Calculated properties

According to r²SCAN, Na2SiH6 (space group Fm-3m) has a unit cell volume of 351.7 Å³, a number of formula units Z of 4 and a volume per atom of 9.770 Å³.
At the SevenNet-0 (machine-learned potential) level, MgCN2 (space group R-3m) shows a unit cell volume (hexagonal axes) of 134.4 Å³ and a number of atoms in the cell of 12.
At the r2SCAN+D3(BJ) level, InSbSe3 (space group Cmc2_1) shows a unit cell volume (Z = 4) of 533.6 Å³.
At the GGA-PBEsol level, CuAgAl2Te4 (space group Aem2) shows a unit cell volume of 912.2 Å³ and a number of formula units Z of 4.
According to r²SCAN, Co3PdNi2 (space group P-6m2) has a unit cell volume (Z = 1) of 68.94 Å³.
According to MACE-MPA-0 (machine-learned potential), PbAl2SnO6 (space group Amm2) has a unit cell volume (20 atoms) of 232.8 Å³.
According to GGA-PBEsol, MgCd2Zn2O5 (space group Imm2) has a unit cell volume of 267.5 Å³, a number of atoms in the cell of 20 and a volume per atom of 13.37 Å³.
According to DFT-LDA, MgYPd4 (space group F-43m) has a unit cell volume of 404.9 Å³ and a number of formula units Z of 4.